Calculated properties

When Zr₂MoWSi₂ [C2/m] is calculated with r2SCAN meta-GGA, the cell volume V is 206.9 Å³ and the number of atoms in the cell is 12.

We ran r2SCAN+D3(BJ)-ATM on MgLaNO [Pca2₁] and found that its cell volume V (Z = 4) is 248.7 Å³.

When CuGeSiP₃ [Cm] is calculated with HSE06 hybrid DFT, the unit cell volume is 223.0 Å³ and the number of atoms in the cell is 12.

When ST12 elemental silicon is calculated with GFN1-xTB (tight binding), the volume of the conventional unit cell is 242.5 Å³ and the number of atoms in the cell is 12.

We ran r2SCAN meta-GGA on rhombohedral RbGeBr3 [R3m] and found that its volume of the conventional unit cell (hexagonal axes) is 542.1 Å³ and its number of formula units Z is 3.

We ran PET-OMAD-S (machine-learned potential) on reidite (ZrSiO4) [I41/a] and found that its unit cell volume is 234.6 Å³ and its number of formula units Z is 4.

We ran GGA-PBEsol on VNb [P4/nmm] and found that its cell volume is 61.01 Å³ and its number of atoms in the cell is 4.

When Cs₂GeCl₂I₂ [I4/mmm] is calculated with r2SCAN meta-GGA, the unit-cell volume (14 atoms) is 550.9 Å³.

When AlSeCl [P3m1] is calculated with HSE06+D3, the cell volume (Z = 1) is 80.00 Å³ and the volume per atom is 26.67 Å³.

When V₃Mn₂Fe [P4/mmm] is calculated with GGA-PBEsol, the cell volume (6 atoms) is 68.36 Å³.

When Sc₆AsSe₅ [C2/m] is calculated with r2SCAN meta-GGA, the volume of the conventional unit cell (24 atoms) is 493.4 Å³.

When Mn₃Si (trimanganese silicide) [Pm3̄m] is calculated with SevenNet-0 (machine-learned potential), the unit-cell volume is 45.22 Å³ and the number of atoms in the cell is 4.

When CsAuTe [Pmma] is calculated with GGA-PBEsol, the volume of the unit cell (Z = 2) is 231.0 Å³.

When La₄GeAsSe₂ [P2/m] is calculated with r2SCAN meta-GGA, the unit-cell volume (Z = 1) is 236.7 Å³.

We ran r2SCAN meta-GGA on CoGe (cobalt monogermanide) [Pnma] and found that its cell volume is 104.4 Å³, its number of atoms in the cell is 8 and its volume per atom is 13.05 Å³.

We ran GGA-PBE on CuInTe2 [P3m1] and found that its unit-cell volume (Z = 1) is 125.1 Å³.

When NaIrTe₂ [P6₃/mmc] is calculated with r2SCAN meta-GGA, the volume of the conventional unit cell (8 atoms) is 208.6 Å³.

When RuRh₄ [I4/m] is calculated with r2SCAN meta-GGA, the cell volume is 136.7 Å³ and the number of formula units Z is 2.

We ran r2SCAN meta-GGA on Li2In2SeS3 [C2] and found that its volume of the conventional unit cell (16 atoms) is 378.5 Å³.

When In₂GaAlN₄ [I4̄] is calculated with GGA-PBEsol, the cell volume V is 207.8 Å³ and the number of formula units Z is 2.

When LaScGe₃ [P6₃/mmc] is calculated with GGA-PBEsol, the cell volume is 215.3 Å³ and the number of atoms in the cell is 10.

When TaNbSnO₆ [Cm] is calculated with r2SCAN meta-GGA, the unit cell volume is 266.2 Å³, the number of atoms in the cell is 18 and the volume per atom is 14.79 Å³.

We ran PET-OMat-S (machine-learned potential) on La2Ru2GaSi [P4mm] and found that its unit-cell volume (6 atoms) is 134.2 Å³.

When Ag2In2Se3Te [C2] is calculated with GGA-PBEsol, the unit cell volume is 458.1 Å³, the number of atoms in the cell is 16 and the volume per atom is 28.63 Å³.

When L21 Ni₂HfGa is calculated with r2SCAN meta-GGA, the unit-cell volume (16 atoms) is 218.7 Å³.

When Sn₃Se₄Te₂ [P3̄m1] is calculated with PBE+D3(BJ), the unit cell volume is 242.6 Å³ and the number of formula units Z is 1.

We ran PET-OMat-S (machine-learned potential) on NbRuO4 [Cmmm] and found that its cell volume V (12 atoms) is 138.7 Å³.

When HgZn4SSe4 [I-4m2] is calculated with PET-OMat-S (machine-learned potential), the volume of the unit cell is 484.0 Å³ and the number of atoms in the cell is 20.

We ran r2SCAN+rVV10 on HfPd [Cmcm] and found that its conventional cell volume (Z = 4) is 146.1 Å³ and its volume per atom is 18.27 Å³.

We ran PET-MAD-S 1.6 (machine-learned potential) on Rb₂CdSnBr₆ [R3] and found that its volume of the unit cell (hexagonal axes) is 1058 Å³ and its number of formula units Z is 3.

When CaTa₂O₆ (calcium metatantalate) [P2/c] is calculated with r2SCAN meta-GGA, the volume of the unit cell (18 atoms) is 234.2 Å³.

We ran PBEsol+D3(BJ) on AgTlSe2 [R-3m] and found that its unit cell volume (hexagonal axes) is 258.9 Å³ and its number of atoms in the cell is 12.